Simulation summary

| Crystal | Space group | Case | lab value | Method | Remark | Calculated VBM–CBM gap [eV] |
|---|---|---|---|---|---|---|
| Zn<sub>4</sub>SeTe<sub>3</sub> | R3m, No. 160 | - | - | HSE06 hybrid DFT | - | 1.68 |
| Sc<sub>2</sub>CoO | R-3m, No. 166 | -1% uniaxial strain along [0001] | - | r2SCAN meta-GGA | - | 0.00 |
| VLiN<sub>2</sub> | Pna2<sub>1</sub>, No. 33 | - | - | DD-RSH-CAM | - | 2.64 |
| Sr2Pb2HoCu3O8 | P4/mmm, #123 | - | - | HSE06 hybrid DFT | 4f levels left out | 2.21 |
| TlAl<sub>2</sub>Ir<sub>3</sub>Mn<sub>3</sub>Ta<sub>3</sub> | Imm2, No. 44 | -0.75% biaxial strain in the (001) plane | - | optB88-vdW | doubtful: the gap is so narrow that the bands may be crossed or inverted | 0.14 |
| Ni<sub>3</sub>Ca<sub>2</sub>Ge | P6<sub>3</sub>/mmc, No. 194 | - | - | HSE06 hybrid DFT | - | 0.00 |
| K4Ba2GeP4 | Cc | - | - | HSE06 hybrid DFT | - | 1.25 |
| Zr4IrSi | P4/mcc | - | - | r2SCAN meta-GGA | - | 0.00 |
| VNbTa<sub>2</sub>S<sub>10</sub> | Pm, No. 6 | - | - | B1WC | - | 1.59 |
| ZnLa | R-3m, No. 166 | - | ZnLa (B2, Pm-3m): band gap 0 eV (a metal, no gap) | DFT-LDA | - | 0.00 |
| CaRhP | P63/mmc | on the lattice of CaAuP | - | PBEsol+DMFT | - | 0.00 |
| Sr<sub>2</sub>GeO<sub>2</sub>Te<sub>2</sub> | C2/m, No. 12 | at 6 GPa | - | HSE06 hybrid DFT | - | 1.42 |
| LiB<sub>2</sub>AsO<sub>6</sub> | R-3, No. 148 | - | - | r2SCAN meta-GGA | - | 4.48 |
| W<sub>6</sub>Nb<sub>8</sub>O<sub>7</sub> | P4/mmm, No. 123 | - | - | HSE06 hybrid DFT | - | 0.00 |
| Co<sub>3</sub>NiCs<sub>2</sub>F<sub>12</sub> | C2/m, No. 12 | - | - | HSE06 hybrid DFT | - | 1.47 |
| MnC4N6 (manganese dicyanamide) | Pnnm, orthorhombic | - | - | HSE06 hybrid DFT | - | 4.91 |